Y2CoVN4 (space group P21/c) was studied in r2SCAN meta-GGA, where its electronic DOS g(E<sub>F</sub>) equals 0.06 per eV per atom. Within r2SCAN meta-GGA, orthorhombic BiAuNb<sub>6</sub> (space group Cmcm, No. 63) is found to have an electronic DOS g(E<sub>F</sub>) of 0.76 per eV per atom.